[DFT (r2SCAN)] RhIrB (Fdd2): plasma energy = 2.80 eV, RMS Fermi velocity = 2.01 ×10⁵ m/s, ρλ = 14.4 ×10⁻¹⁶ Ω m², plasma frequency along the direction where it is lowest = 2.60 eV, ω_p,max = 3.09 eV, product of resistivity and electron mean free path along the most favourable axis = 13.2 ×10⁻¹⁶ Ω m²
[r2SCAN+D4] GeSi2As (P-3m1), temperature: 300: maximum directional lattice thermal conductivity at 300 K from the Boltzmann transport equation with r2SCAN = 58.68 W/(m·K), average LTC at 300 K excluding isotope scattering, from r2SCAN Boltzmann transport calculations = 44.61 W/(m·K), four-phonon contribution to the total scattering rate of heat-carrying phonons at 300 K (BTE, r2SCAN) = 7.4 %, phonon mean free path at 50% cumulative lattice thermal conductivity at 300 K (BTE, r2SCAN) = 192.1 nm, r2SCAN phonon thermal conductivity in the a direction at 300 K from Boltzmann transport theory = 58.68 W/(m·K), κ_ph(300 K) parallel to b from the Peierls–Boltzmann equation at the r²SCAN level = 58.68 W/(m·K)
[r2SCAN+rVV10 with HSE06 band edges] Zn4(P2S6)3 (C2/m), As-for-S substitution (As_{S}), 4i site, fractional coordinates 0.4, 0, 0.12, growth regime where this defect forms most readily: defect formation energy with E_F halfway between the VBM and CBM = 1.15 eV
[DFT (r2SCAN)] SrMg6Sn6 (Immm): density of states at the Fermi energy including spin-orbit interaction = 0.45 per eV per atom
[WC] RuCo2Ni2Al5 (P4mm), (110) surface, 4.1 Å film (remark: doubtful: it includes the strain energy of another functional's geometry): surface energy = 2.37 J/m2
[r2SCAN+U] MnCr(PO4)2 (P2_1/m), T = 300 K: grain-interior phonon thermal conductivity parallel to a at 100 nm grain size = 6.1 W/(m·K), phonon thermal conductivity in the b direction inside one 100 nm grain = 6.4 W/(m·K), lattice thermal conductivity κ_L of an individual 100 nm crystallite along the c axis = 5.5 W/(m·K)
[DFT (r2SCAN)] BaMg2Au2Ga2 (R-3m): average Bader charge of Ba = 1.26 e, average Bader charge of Mg = 1.55 e, average Bader charge of Au = -2.01 e, average Bader charge of Ga = -0.17 e
[r2SCAN+rVV10 with HSE06 band edges] Ta(111) contact to GaGeTe(0001) (remark: this method failed a lab check: a barrier's change between two metals on one substrate): electron injection barrier = 0.808 eV, hole injection barrier = -0.00398 eV
[DFT (r2SCAN)] Li4PtCrO6 (C2): magnetization M = 0.17 μB per atom
[r2SCAN+rVV10] NaBr·2H2O(010) surface (P2_1/c), H (out of HO) termination above O (out of HO) and H, from the bulk band edges: surface electron affinity χ = 1.33 eV
[r2SCAN+rVV10] glassy Ga19Ge28Se53 (remark: a learned potential made the glass): density = 4.78 g/cm^3
[DFT (r2SCAN)] MgAg2Zn (P4/mmm): minimum silver–zinc bond distance d_min = 2.80 Å, minimum magnesium–silver bond distance d_min = 2.80 Å
[r2SCAN with HSE06 band edges] CsLiSO4 (Pnma), interstitial H atom (H_{i}), Δμ at the growth limit of lowest defect ΔH_f (remark: The perfect crystal gains by a distortion that a defect or a carrier set off in another calculation, so it is probably unstable at 0 K, and these numbers are for the undistorted form): defect formation energy with E_F halfway between the VBM and CBM = 1.58 eV
[HSE06 with spin-orbit coupling] CsAu (P6_3/mmc): E_g (HSE06+SOC) = 0.00 eV, E_inv (HSE06, negative for inverted bands) = -1.05 eV, HSE06 topological band gap = 0.00 eV
[DFT (r2SCAN)] BaMnRhO6 (P312) (remark: without LO-TO splitting): highest optical phonon frequency at Γ = 672 cm-1
[HISS] Al4PN3 (Pm-3m): transverse sound velocity v_t of the polycrystalline aggregate = 6.905 km/s, elastic Debye temperature θ_D = 1046 K